| Compound | Space group | Functional | Result |
|---|---|---|---|
| LaCoSn2Bi | P4/mmm, No. 123 | r²SCAN+rVV10 | resistivity times mean free path along worst axis 17.5 ×10⁻¹⁶ Ω m² |
| Ti4Ni3Zn2 | C2/m, No. 12 | r2SCAN meta-GGA | resistivity times mean free path along worst axis 18.9 ×10⁻¹⁶ Ω m²; spin polarisation of current 8 % |